Simulation summary

r²SCAN gives RhCuLa2O6 in No. 148 a phonon contribution to the entropy (T = 50 K) of 19 J/(mol K), a phonon contribution to the entropy (T = 100 K) of 67 J/(mol K), a phonon contribution to the entropy (T = 200 K) of 162 J/(mol K), a phonon contribution to the entropy (T = 298 K) of 238 J/(mol K), a phonon contribution to the entropy (T = 600 K) of 395 J/(mol K) and a phonon contribution to the entropy (T = 1000 K) of 518 J/(mol K).

r2SCAN+rVV10 predicts that Mn2PS6 in No. 162 has a phonon contribution to the entropy (T = 50 K) of 9.9 J/(mol K), a phonon contribution to the entropy (T = 100 K) of 42.3 J/(mol K), a phonon contribution to the entropy (T = 200 K) of 127.8 J/(mol K), a phonon contribution to the entropy (T = 298 K) of 199.8 J/(mol K), a phonon contribution to the entropy (T = 600 K) of 344.7 J/(mol K) and a phonon contribution to the entropy (T = 1000 K) of 456.3 J/(mol K).

r²SCAN gives LuBiO3 in R3c a phonon contribution to the entropy (T = 50 K) of 16.5 J/(mol K), a phonon contribution to the entropy (T = 100 K) of 44.5 J/(mol K), a phonon contribution to the entropy (T = 200 K) of 94.5 J/(mol K), a phonon contribution to the entropy (T = 298 K) of 133.5 J/(mol K), a phonon contribution to the entropy (T = 600 K) of 213.0 J/(mol K) and a phonon contribution to the entropy (T = 1000 K) of 274.5 J/(mol K).

r²SCAN predicts that Nb3LaSr3O12 in No. 146 has a phonon contribution to the entropy (T = 50 K) of 34 J/(mol K), a phonon contribution to the entropy (T = 100 K) of 122 J/(mol K), a phonon contribution to the entropy (T = 200 K) of 293 J/(mol K), a phonon contribution to the entropy (T = 298 K) of 431 J/(mol K), a phonon contribution to the entropy (T = 600 K) of 722 J/(mol K) and a phonon contribution to the entropy (T = 1000 K) of 954 J/(mol K).

r2SCAN+U gives MnMgF6 in No. 148 a phonon contribution to the entropy (T = 50 K) of 8.8 J/(mol K), a phonon contribution to the entropy (T = 100 K) of 36.8 J/(mol K), a phonon contribution to the entropy (T = 200 K) of 103.2 J/(mol K), a phonon contribution to the entropy (T = 298 K) of 159.2 J/(mol K), a phonon contribution to the entropy (T = 600 K) of 280.8 J/(mol K) and a phonon contribution to the entropy (T = 1000 K) of 378.4 J/(mol K).

r2SCAN+rVV10 gives SnThI6 in No. 163 a phonon contribution to the entropy (T = 50 K) of 124.8 J/(mol K), a phonon contribution to the entropy (T = 100 K) of 237.6 J/(mol K), a phonon contribution to the entropy (T = 200 K) of 368.0 J/(mol K), a phonon contribution to the entropy (T = 298 K) of 446.4 J/(mol K), a phonon contribution to the entropy (T = 600 K) of 584.8 J/(mol K) and a phonon contribution to the entropy (T = 1000 K) of 686.4 J/(mol K).

r²SCAN gives BiCoZr in No. 216 a phonon contribution to the entropy (T = 50 K) of 9.6 J/(mol K), a phonon contribution to the entropy (T = 100 K) of 33.3 J/(mol K), a phonon contribution to the entropy (T = 200 K) of 73.5 J/(mol K), a phonon contribution to the entropy (T = 298 K) of 101.1 J/(mol K), a phonon contribution to the entropy (T = 600 K) of 151.8 J/(mol K) and a phonon contribution to the entropy (T = 1000 K) of 189.6 J/(mol K).

r²SCAN predicts that tantalum(V) nitride (Ta3N5) in No. 63 has a phonon contribution to the entropy (T = 50 K) of 11.2 J/(mol K), a phonon contribution to the entropy (T = 100 K) of 40.8 J/(mol K), a phonon contribution to the entropy (T = 200 K) of 100.0 J/(mol K), a phonon contribution to the entropy (T = 298 K) of 151.2 J/(mol K), a phonon contribution to the entropy (T = 600 K) of 266.4 J/(mol K) and a phonon contribution to the entropy (T = 1000 K) of 361.6 J/(mol K).

r2SCAN+U predicts that Fe4DyBaO7 in No. 1 has a phonon contribution to the entropy (T = 50 K) of 35 J/(mol K), a phonon contribution to the entropy (T = 100 K) of 104 J/(mol K), a phonon contribution to the entropy (T = 200 K) of 229 J/(mol K), a phonon contribution to the entropy (T = 298 K) of 328 J/(mol K), a phonon contribution to the entropy (T = 600 K) of 530 J/(mol K) and a phonon contribution to the entropy (T = 1000 K) of 690 J/(mol K).

r²SCAN predicts that SnAl4S7 in No. 31 has a phonon contribution to the entropy (T = 50 K) of 34 J/(mol K), a phonon contribution to the entropy (T = 100 K) of 100 J/(mol K), a phonon contribution to the entropy (T = 200 K) of 222 J/(mol K), a phonon contribution to the entropy (T = 298 K) of 317 J/(mol K), a phonon contribution to the entropy (T = 600 K) of 508 J/(mol K) and a phonon contribution to the entropy (T = 1000 K) of 656 J/(mol K).

r2SCAN+rVV10 predicts that CdLuCsTe3 in No. 63 has a phonon contribution to the entropy (T = 50 K) of 64.8 J/(mol K), a phonon contribution to the entropy (T = 100 K) of 142.2 J/(mol K), a phonon contribution to the entropy (T = 200 K) of 237.6 J/(mol K), a phonon contribution to the entropy (T = 298 K) of 295.8 J/(mol K), a phonon contribution to the entropy (T = 600 K) of 399.0 J/(mol K) and a phonon contribution to the entropy (T = 1000 K) of 475.2 J/(mol K).

r²SCAN gives HfH2Te in R3m a phonon contribution to the entropy (T = 50 K) of 8.8 J/(mol K), a phonon contribution to the entropy (T = 100 K) of 28.8 J/(mol K), a phonon contribution to the entropy (T = 200 K) of 59.2 J/(mol K), a phonon contribution to the entropy (T = 298 K) of 81.2 J/(mol K), a phonon contribution to the entropy (T = 600 K) of 131.6 J/(mol K) and a phonon contribution to the entropy (T = 1000 K) of 176.4 J/(mol K).

r²SCAN gives TbSF in No. 129 a phonon contribution to the entropy (T = 50 K) of 6.0 J/(mol K), a phonon contribution to the entropy (T = 100 K) of 22.8 J/(mol K), a phonon contribution to the entropy (T = 200 K) of 56.7 J/(mol K), a phonon contribution to the entropy (T = 298 K) of 82.2 J/(mol K), a phonon contribution to the entropy (T = 600 K) of 131.7 J/(mol K) and a phonon contribution to the entropy (T = 1000 K) of 169.2 J/(mol K).

r2SCAN+rVV10 predicts that Sc2GeBr2 in No. 166 has a phonon contribution to the entropy (T = 50 K) of 16.5 J/(mol K), a phonon contribution to the entropy (T = 100 K) of 58.0 J/(mol K), a phonon contribution to the entropy (T = 200 K) of 126.0 J/(mol K), a phonon contribution to the entropy (T = 298 K) of 171.5 J/(mol K), a phonon contribution to the entropy (T = 600 K) of 256.0 J/(mol K) and a phonon contribution to the entropy (T = 1000 K) of 319.5 J/(mol K).

r²SCAN gives CAS2 (CaAl2Si2O8) in No. 165 a phonon contribution to the entropy (T = 50 K) of 8 J/(mol K), a phonon contribution to the entropy (T = 100 K) of 39 J/(mol K), a phonon contribution to the entropy (T = 200 K) of 116 J/(mol K), a phonon contribution to the entropy (T = 298 K) of 187 J/(mol K), a phonon contribution to the entropy (T = 600 K) of 360 J/(mol K) and a phonon contribution to the entropy (T = 1000 K) of 511 J/(mol K). When CaAl2Si2O8 (anorthite, P-1) is measured, the standard entropy is 48.45 cal/(mol K) (298 K).

r2SCAN+rVV10 predicts that AgInTeSe in I212121 has a phonon contribution to the entropy (T = 50 K) of 42.0 J/(mol K), a phonon contribution to the entropy (T = 100 K) of 86.8 J/(mol K), a phonon contribution to the entropy (T = 200 K) of 147.2 J/(mol K), a phonon contribution to the entropy (T = 298 K) of 185.2 J/(mol K), a phonon contribution to the entropy (T = 600 K) of 253.6 J/(mol K) and a phonon contribution to the entropy (T = 1000 K) of 304.4 J/(mol K).

r²SCAN predicts that HfZnCa2S5 in No. 36 has a phonon contribution to the entropy (T = 50 K) of 27.9 J/(mol K), a phonon contribution to the entropy (T = 100 K) of 88.2 J/(mol K), a phonon contribution to the entropy (T = 200 K) of 197.1 J/(mol K), a phonon contribution to the entropy (T = 298 K) of 276.3 J/(mol K), a phonon contribution to the entropy (T = 600 K) of 425.7 J/(mol K) and a phonon contribution to the entropy (T = 1000 K) of 539.1 J/(mol K).

r²SCAN gives KPH2S2 in No. 15 a phonon contribution to the entropy (T = 50 K) of 31.2 J/(mol K), a phonon contribution to the entropy (T = 100 K) of 70.2 J/(mol K), a phonon contribution to the entropy (T = 200 K) of 123.0 J/(mol K), a phonon contribution to the entropy (T = 298 K) of 159.6 J/(mol K), a phonon contribution to the entropy (T = 600 K) of 237.6 J/(mol K) and a phonon contribution to the entropy (T = 1000 K) of 303.0 J/(mol K).

r²SCAN gives PbZr3O4F6 in Fm-3m a phonon contribution to the entropy (T = 50 K) of 22 J/(mol K), a phonon contribution to the entropy (T = 100 K) of 74 J/(mol K), a phonon contribution to the entropy (T = 200 K) of 195 J/(mol K), a phonon contribution to the entropy (T = 298 K) of 297 J/(mol K), a phonon contribution to the entropy (T = 600 K) of 514 J/(mol K) and a phonon contribution to the entropy (T = 1000 K) of 686 J/(mol K).

r2SCAN+U gives low-temperature 2H-barium manganite (BaMnO3) a phonon contribution to the entropy (T = 50 K) of 12.0 J/(mol K), a phonon contribution to the entropy (T = 100 K) of 33.0 J/(mol K), a phonon contribution to the entropy (T = 200 K) of 73.5 J/(mol K), a phonon contribution to the entropy (T = 298 K) of 108.0 J/(mol K), a phonon contribution to the entropy (T = 600 K) of 183.5 J/(mol K) and a phonon contribution to the entropy (T = 1000 K) of 244.5 J/(mol K).

r²SCAN gives MnLu2S4 thiospinel a phonon contribution to the entropy (T = 50 K) of 25.2 J/(mol K), a phonon contribution to the entropy (T = 100 K) of 73.5 J/(mol K), a phonon contribution to the entropy (T = 200 K) of 160.3 J/(mol K), a phonon contribution to the entropy (T = 298 K) of 222.6 J/(mol K), a phonon contribution to the entropy (T = 600 K) of 338.8 J/(mol K) and a phonon contribution to the entropy (T = 1000 K) of 427.0 J/(mol K).

r²SCAN predicts that CaScO4B in No. 62 has a phonon contribution to the entropy (T = 50 K) of 4.9 J/(mol K), a phonon contribution to the entropy (T = 100 K) of 23.1 J/(mol K), a phonon contribution to the entropy (T = 200 K) of 70.0 J/(mol K), a phonon contribution to the entropy (T = 298 K) of 112.7 J/(mol K), a phonon contribution to the entropy (T = 600 K) of 208.6 J/(mol K) and a phonon contribution to the entropy (T = 1000 K) of 290.5 J/(mol K).

r²SCAN gives CoErC2 in No. 38 a phonon contribution to the entropy (T = 50 K) of 6.0 J/(mol K), a phonon contribution to the entropy (T = 100 K) of 22.4 J/(mol K), a phonon contribution to the entropy (T = 200 K) of 54.8 J/(mol K), a phonon contribution to the entropy (T = 298 K) of 81.2 J/(mol K), a phonon contribution to the entropy (T = 600 K) of 138.8 J/(mol K) and a phonon contribution to the entropy (T = 1000 K) of 186.0 J/(mol K).

r²SCAN predicts that CrSr2N3 in No. 2 has a phonon contribution to the entropy (T = 50 K) of 10.2 J/(mol K), a phonon contribution to the entropy (T = 100 K) of 38.4 J/(mol K), a phonon contribution to the entropy (T = 200 K) of 91.8 J/(mol K), a phonon contribution to the entropy (T = 298 K) of 134.4 J/(mol K), a phonon contribution to the entropy (T = 600 K) of 225.0 J/(mol K) and a phonon contribution to the entropy (T = 1000 K) of 297.6 J/(mol K).